Calculated properties

Compound, Symmetry, Case, Functional, Remark, Result
epsilon-Bi2O3, Pccn, "Zr on Bi's site, in the growth that favours it most", r²SCAN with HSE06 band edges, -, "defect formation energy ΔH_D,q (q = +1, E_F = E_V) -0.37 eV; defect formation energy ΔH_D,q (q = 0, E_F = E_V) 2.89 eV; defect formation energy ΔH_D,q (q = -1, E_F = E_V) 6.68 eV"
monoclinic Sr2P2S6, "P21/c, monoclinic", -, DFT (r2SCAN), -, bulk modulus B_0 32 GPa
tetragonal In2AsP, "I-42d, tetragonal", "phosphorus-site vacancy, at the defect's most favorable μ limit", r²SCAN+rVV10 with HSE06 band edges, further charges may be stable, "defect formation energy ΔH_D,q (q = +3, E_F = E_V) 1.40 eV; defect formation energy ΔH_D,q (q = +2, E_F = E_V) 1.49 eV; defect formation energy ΔH_D,q (q = +1, E_F = E_V) 1.25 eV; defect formation energy ΔH_D,q (q = 0, E_F = E_V) 2.00 eV; defect formation energy ΔH_D,q (q = -1, E_F = E_V) 2.62 eV; defect formation energy ΔH_D,q (q = -2, E_F = E_V) 4.16 eV"
orthorhombic EuPtIn4, "Cmcm, orthorhombic", -, DFT (r2SCAN), -, mean net atomic charge of Eu from Bader analysis 1.28 e; mean net atomic charge of Pt from Bader analysis -1.46 e; mean net atomic charge of In from Bader analysis 0.04 e